Al2GeMn2 (No. 164) by MACE-MPA-0 (machine-learned potential) → volume of the unit cell 76.05 Å³, number of formula units Z 1
FGdO3Te (No. 11) by r²SCAN → volume of the conventional unit cell 220.2 Å³, number of atoms in the cell 12, volume per atom 18.35 Å³
Ba3Ir2O9 (No. 194) by r²SCAN → conventional cell volume (28 atoms) 427.6 Å³
Ac4TeSeS4 (P2/m) by r2SCAN+rVV10 → volume of the conventional unit cell 319.0 Å³, number of atoms in the cell 10
BeCd3Hg3S7 (No. 160) by GGA-PBE → unit cell volume (hexagonal axes, 42 atoms) 1053 Å³
HfZr5N6 (Cm) by PET-MAD-S 1.6 (machine-learned potential) → cell volume (24 atoms) 286.6 Å³
bismuth oxybromide (No. 62) by PET-OMat-S (machine-learned potential) → volume of the conventional unit cell (12 atoms) 278.1 Å³
Au2InPt (No. 119) by HSEsol+SOC → conventional cell volume 135.0 Å³, number of atoms in the cell 8
L10 PtV by HSE → cell volume (2 atoms) 27.65 Å³
AgLuTe2 (P3m1) by HSE → volume of the conventional unit cell (4 atoms) 125.2 Å³
AlGaIn2N4 (No. 6) by GFN1-xTB (tight binding) → unit cell volume 119.3 Å³, number of formula units Z 1
Ga2ZrCl6 (P21/c) by r2SCAN+rVV10 → unit cell volume 477.2 Å³, number of atoms in the cell 18
CoNb (No. 51) by HISS → volume of the unit cell 55.03 Å³, number of atoms in the cell 4, volume per atom 13.76 Å³
LaNaO12Sr2Ti4 (No. 111) by MACE-MPA-0 (machine-learned potential) → unit-cell volume 240.8 Å³, number of atoms in the cell 20
AuCa2Pd3 (No. 166) by r²SCAN → volume of the conventional unit cell (hexagonal axes, Z = 3) 348.3 Å³, volume per atom 19.35 Å³
GeSnTe2 (No. 8) by GGA-PBEsol → conventional cell volume 226.9 Å³, number of formula units Z 2, volume per atom 28.36 Å³
WNiPt6 (I4/mmm) by r²SCAN → conventional cell volume 236.2 Å³, number of formula units Z 2
F3NaPd (No. 11) by r²SCAN → cell volume V 140.3 Å³, number of formula units Z 2
monoclinic zinc metasilicate pyroxene by r²SCAN → conventional cell volume (Z = 8) 443.6 Å³
BIr6Zr2 (No. 225) by r²SCAN → cell volume 525.6 Å³, number of atoms in the cell 36, volume per atom 14.60 Å³
Sc3AlN4 (C2/m) by r²SCAN → unit-cell volume (16 atoms) 171.3 Å³
Na2WO2F4 (C2/m) by r2SCAN0+SOC → unit cell volume (18 atoms) 267.9 Å³
calcium cyanamide (No. 166) by DFT-LDA → unit cell volume (hexagonal axes, Z = 3) 164.2 Å³
cadmoselite (cadmium selenide) by AM05 → unit cell volume (4 atoms) 114.2 Å³
As2LiMnSr (No. 119) by GGA-PBEsol → volume of the conventional unit cell 196.3 Å³, number of atoms in the cell 10
BiCaO6SmSr (No. 2) by r2SCAN+rVV10 → unit cell volume 293.2 Å³, number of atoms in the cell 20
BiAlO3 (C2/m) by PET-MAD-S 1.6+D3(BJ) (machine-learned potential) → unit-cell volume 250.1 Å³, number of formula units Z 4
AuH2Rb (No. 194) by GGA-PBEsol → volume of the conventional unit cell (Z = 2) 193.9 Å³
Cu8Pd (No. 139) by r²SCAN → unit-cell volume (18 atoms) 214.2 Å³
lithium antimonate (No. 167) by r2SCAN+SOC → unit cell volume (hexagonal axes, Z = 6) 310.8 Å³
CaO8Sr3Zn4 (No. 6) by MACE-MPA-0 (machine-learned potential) → unit-cell volume 221.9 Å³, number of atoms in the cell 16
Mg4O14Sn5 (No. 2) by r²SCAN → unit cell volume (Z = 1) 264.5 Å³